non-crystalline InZnO$_x$ (In:Zn = 71:29) / r²SCAN+rVV10 (remark: a learned potential made the glass) / mean Born charge of In: 3.24 e / mean Born charge of O: -2.15 e / mean Born charge of Zn: 2.14 e
tetragonal YMg$_3$Pt$_{12}$ (space group P4/mmm, #123) / r²SCAN / CIELAB lightness L*: 83 / a* value: -5 / CIELAB yellow-blue coordinate b*: -3 / CIELAB chroma C*: 6